- V4GePN2 (space group P-6m2): r2SCAN meta-GGA unit-cell volume 90.01 Å³, number of atoms in the cell 8